Simulation summary

* BaAs (space group Fm-3m, #225): r2SCAN+rVV10 (remark: the magnetic order is undecided) net magnetic moment per formula unit 0.9 μB
* Co2Rh4Ir3 (space group C2/m, #12): r2SCAN net magnetic moment per formula unit 0.00 μB